DFT results

* 2H-NbLiS2: G0W0 from r2SCAN, with spin-orbit coupling where it matters, at 300 K density-of-states mass of the electrons by G0W0 2.00 mₑ
* Ag2CdSiSe2S2 [C2]: G0W0 from r2SCAN, with spin-orbit coupling where it matters, at 300 K density-of-states mass of the electrons by G0W0 0.18 mₑ